Computed values

With DD-RSH-CAM with spin-orbit coupling, we obtain for Ge2 Se1 Te1 [Cm] a calculated DD-RSH-CAM minimum direct gap minus fundamental gap of 0.06 eV. Calculations on K1 N3 [P4/mmm] with DD-RSH-CAM yield a calculated DD-RSH-CAM minimum direct gap minus fundamental gap of 0.00 eV. Calculations on Br3 Cl1 Zn1 [Pmma] with DD-RSH-CAM with spin-orbit coupling yield a calculated DD-RSH-CAM minimum direct gap minus fundamental gap of 0.02 eV. Calculations on Br1 F4 Rb5 [R-3m] with DD-RSH-CAM with spin-orbit coupling yield a calculated DD-RSH-CAM minimum direct gap minus fundamental gap of 0.00 eV. With DD-RSH-CAM with spin-orbit coupling, we obtain for Ca1 P2 Zn2 [P-3m1] a calculated DD-RSH-CAM minimum direct gap minus fundamental gap of 0.52 eV. Calculations on double perovskite Ba2LuBiO6 with DD-RSH-CAM with spin-orbit coupling yield a calculated DD-RSH-CAM minimum direct gap minus fundamental gap of 0.12 eV. Calculations on Ca1 Li2 O2 [P-3m1] with DD-RSH-CAM yield a calculated DD-RSH-CAM minimum direct gap minus fundamental gap of 0.40 eV.